compound  symmetry  theory  direct absorption onset at α = 1 μm⁻¹ [eV]  calculated E_onset − Eg [eV]  direct absorption onset at α = 10 μm⁻¹ [eV]  α at 589 nm (direct transitions only) [per μm]  limiting efficiency of a 0.5-micrometre-thick solar cell based on the direct absorption spectrum [%]
Na3TlCl6  C2  r²SCAN+rVV10 shifted to the HSE06 gap  3.89  0.18  4.04  0.00  0.1
gallium(III) oxide (Ga2O3)  P63/mmc  r²SCAN shifted to the HSE06 gap  3.99  0.05  5.08  0.00  0.0